IrO2 [Pa-3] was studied in GGA-PBEsol, where its cell volume V equals 114.7 Å³, its number of formula units Z equals 4 and its volume per atom equals 9.557 Å³.

Within GGA-PBEsol, SrCaTi2O6 [P4mm] is found to have a unit cell volume of 116.6 Å³ and a number of formula units Z of 1.

Within GGA-PBEsol, tetragonal LiCu4PBi2 [P4/mmm, #123] is found to have a unit cell volume of 163.4 Å³ and a number of formula units Z of 1.

Within r²SCAN+rVV10, KGaRu2O6 [C2/m] is found to have a volume of the unit cell of 289.2 Å³ and a number of atoms in the cell of 20.

Zr2Pt2Ag [P4/mbm] was studied in r²SCAN, where its unit-cell volume equals 190.4 Å³ and its number of atoms in the cell equals 10.

Within HSEsol, monoclinic Mg2Ru3O8 [C2/m, #12] (remark: doubtful) is found to have a cell volume (26 atoms) of 275.1 Å³.

Within GGA-PBEsol, Y2Au2S3O [Pm] is found to have a unit-cell volume (8 atoms) of 166.8 Å³ and a volume per atom of 20.85 Å³.

Within HSE12s, CaMgZn [I4mm] (remark: doubtful: it relaxed to a cell whose proportions differ from the given one's by over 8%) is found to have a unit cell volume of 149.4 Å³ and a number of formula units Z of 2.